Calculated properties

* YPaSe₄ (space group C2/m, no. 12): r2SCAN+rVV10 vibrational entropy (50 K) 34.8 J/(mol K), vibrational entropy (100 K) 93.0 J/(mol K), vibrational entropy (200 K) 180.0 J/(mol K), vibrational entropy (298 K) 236.4 J/(mol K), vibrational entropy (600 K) 338.4 J/(mol K), vibrational entropy (1000 K) 414.6 J/(mol K)
* YAgS₂ (space group P3m1, no. 156): DFT-r2SCAN vibrational entropy (50 K) 24.8 J/(mol K), vibrational entropy (100 K) 58.0 J/(mol K), vibrational entropy (200 K) 110.4 J/(mol K), vibrational entropy (298 K) 146.4 J/(mol K), vibrational entropy (600 K) 213.6 J/(mol K), vibrational entropy (1000 K) 264.0 J/(mol K)
* YCo2B2 (space group I4/mmm): DFT-r2SCAN vibrational entropy (50 K) 4.0 J/(mol K), vibrational entropy (100 K) 20.5 J/(mol K), vibrational entropy (200 K) 60.0 J/(mol K), vibrational entropy (298 K) 95.0 J/(mol K), vibrational entropy (600 K) 170.0 J/(mol K), vibrational entropy (1000 K) 231.0 J/(mol K)
* MgGa₂I₈ (space group C2/m, no. 12): r2SCAN+rVV10 vibrational entropy (50 K) 136 J/(mol K), vibrational entropy (100 K) 268 J/(mol K), vibrational entropy (200 K) 436 J/(mol K), vibrational entropy (298 K) 540 J/(mol K), vibrational entropy (600 K) 729 J/(mol K), vibrational entropy (1000 K) 868 J/(mol K)